Computed values

Task: estimate the HSE06 with spin–orbit coupling result for electron carriers in rhombohedral LAO in R-3c.
Answer: max. power factor/τ (T = 300 K) 6.4 ×10¹⁰ W/(m K² s), max. power factor/τ (T = 600 K) 17 ×10¹⁰ W/(m K² s) and max. power factor/τ (T = 900 K) 31 ×10¹⁰ W/(m K² s)

Task: estimate the r²SCAN with spin–orbit coupling result for holes in La4Ge3 in I-43d (remark: The undoped crystal's own electrons and holes change the coefficient by 10 μV/K or more up to 10¹⁹ per cm³ at 300 K, up to 10²⁰ at 600 K and up to 10²⁰ at 900 K, and the second set's often at heavier doping and lower temperature too. Those values, of which some even have their sign reversed, hang on the overlap, and on giving electrons and holes the same relaxation time. r2SCAN can close a real gap. HSE06 gives these bands no gap).
Answer: max. power factor/τ (T = 300 K) 5.5 ×10¹⁰ W/(m K² s), max. power factor/τ (T = 600 K) 13 ×10¹⁰ W/(m K² s) and max. power factor/τ (T = 900 K) 18 ×10¹⁰ W/(m K² s)

Task: estimate the r²SCAN with spin–orbit coupling result for electron carriers in rock-salt cesium bromide.
Answer: peak thermoelectric power factor per relaxation time at 300 K for a thermopower magnitude of 100 μV/K or more 2.6 ×10¹⁰ W/(m K² s) and peak thermoelectric power factor per relaxation time at 600 K for a thermopower magnitude of 100 μV/K or more 7.3 ×10¹⁰ W/(m K² s)

Task: estimate the HSE06 with spin–orbit coupling result for electron carriers in triclinic As2Te2S in P-1.
Answer: max. power factor/τ (T = 300 K) 14 ×10¹⁰ W/(m K² s), max. power factor/τ (T = 600 K) 36 ×10¹⁰ W/(m K² s) and max. power factor/τ (T = 900 K) 51 ×10¹⁰ W/(m K² s)